Computed values

Within r²SCAN with spin–orbit coupling, HgCd3S4 (P-43m) is found to have a SO split-off energy of 0.006 eV, a hole-band spin splitting of 8 meV and a CB spin splitting of 0.00 meV.

AlGaLi₂Te₄ (I4̄, No. 82) was studied in r²SCAN with spin–orbit coupling, where its SO split-off energy equals 0.85 eV, its hole-band spin splitting equals 6 meV, its α (VB spin splitting) equals 0.22 eV Å, its CB spin splitting equals 0.00 meV and its spin-splitting strength α in the conduction band equals 0.09 eV Å.

half-Heusler LuNiBi (F-43m) was studied in r²SCAN with spin–orbit coupling, where its SO split-off energy equals 0.43 eV, its hole-band spin splitting equals 0.00 meV, its CB spin splitting equals 22 meV and its spin-splitting strength α in the conduction band equals 0.40 eV Å.